Calculated properties

Within DFT-r2SCAN, TiFeCo2Ir2Ga2 (P-4m2) is found to have a d ln M/d ln V of 0.63 and a B of 212 GPa.
Within DFT-r2SCAN, NiTiHf (No. 63) is found to have a d ln M/d ln V of 15.0 and a B of 141 GPa.
Within DFT-r2SCAN, BaSr2RhIn (P4/mmm) is found to have a d ln M/d ln V of 2.04 and a B of 30.8 GPa.
Within r²SCAN+U, Bi2MgNiO6 (P21/c) is found to have a d ln M/d ln V of 0.72 and a B of 118 GPa.
Within DFT-r2SCAN, Fe₂Y₂B₂C (No. 12) is found to have a d ln M/d ln V of 7.71 and a B of 132 GPa.
Within DFT-r2SCAN, Mn2FeGe (P4/mmm) is found to have a d ln M/d ln V of 0.96 and a B of 107 GPa.
Bi2Fe2O7 (Fd-3m) was studied in r²SCAN+U, where its d ln M/d ln V equals 0.31 and its B equals 172 GPa.
Within r²SCAN+U, CrMn₂CuO₆ (No. 1) is found to have a d ln M/d ln V of 0.38 and a B of 187 GPa.
InTi₄ (No. 71) was studied in DFT-r2SCAN, where its d ln M/d ln V equals 3.03 and its B equals 106 GPa.
PdMn₂N (No. 166) was studied in DFT-r2SCAN, where its d ln M/d ln V equals 0.56 and its B equals 139 GPa.
TiMn2AlC2 (P63/mmc) was studied in DFT-r2SCAN, where its d ln M/d ln V equals 1.28 and its B equals 179 GPa.
TiFeRhPt (I-4m2) was studied in DFT-r2SCAN, where its d ln M/d ln V equals 0.81 and its B equals 212 GPa.
Within DFT-r2SCAN, VMnMgS₄ (No. 44) is found to have a d ln M/d ln V of 0.33 and a B of 78.5 GPa.
Within DFT-r2SCAN, Co₃Hf₂Sc (No. 123) is found to have a d ln M/d ln V of 1.54 and a B of 136 GPa.
Within DFT-r2SCAN, FeYC₂ (No. 38) is found to have a d ln M/d ln V of 1.39 and a B of 145 GPa.
Mo4FeB3 (I4/mcm) was studied in DFT-r2SCAN, where its d ln M/d ln V equals 1.46 and its B equals 296 GPa.
V₆LiO₁₃ (No. 12) was studied in r²SCAN+U, where its d ln M/d ln V equals 0.15 and its B equals 132 GPa.
Within r²SCAN+rVV10, CeP (Fm-3m) is found to have a d ln M/d ln V of 1.52 and a B of 64.7 GPa.
Within DFT-r2SCAN, Mn₄WTa (No. 164) is found to have a d ln M/d ln V of 2.33 and a B of 125 GPa.
Within r²SCAN+rVV10, SnRh₂Ba₂Si (No. 99) is found to have a d ln M/d ln V of -1.22 and a B of 24.4 GPa.
Co₇V (No. 187) was studied in DFT-r2SCAN, where its d ln M/d ln V equals 1.05 and its B equals 212 GPa.
Fe₂LuSi₂ (No. 139) was studied in DFT-r2SCAN, where its d ln M/d ln V equals 0.77 and its B equals 130 GPa.
NiCo (No. 12) was studied in DFT-r2SCAN, where its d ln M/d ln V equals 0.52 and its B equals 219 GPa.
VTiBa₂S₆ (No. 12) was studied in DFT-r2SCAN, where its d ln M/d ln V equals -0.03 and its B equals 51.8 GPa.
Within DFT-r2SCAN, Al₂Ir₂Mn₂TaTi (No. 115) is found to have a d ln M/d ln V of 3.24 and a B of 228 GPa.
Cr₄KO₈ (No. 87) was studied in r²SCAN+U, where its d ln M/d ln V equals 0.55 and its B equals 155 GPa.
GaPt₅Mn (No. 123) was studied in DFT-r2SCAN, where its d ln M/d ln V equals 0.32 and its B equals 195 GPa.
V12AuSi3 (Pmmm) was studied in DFT-r2SCAN, where its d ln M/d ln V equals 12.8 and its B equals 178 GPa.
Within DFT-r2SCAN, BiGa₂Sc₈ (No. 12) is found to have a d ln M/d ln V of 0.67 and a B of 65.9 GPa.
Within DFT-r2SCAN, FeMnSc (No. 74) is found to have a d ln M/d ln V of 1.31 and a B of 74.0 GPa.
Mn₁₂Yb₂P₇ (No. 174) was studied in DFT-r2SCAN, where its d ln M/d ln V equals 1.18 and its B equals 80.8 GPa.
SnAl₃Y₄ (No. 25) was studied in DFT-r2SCAN, where its d ln M/d ln V equals -0.26 and its B equals 66.6 GPa.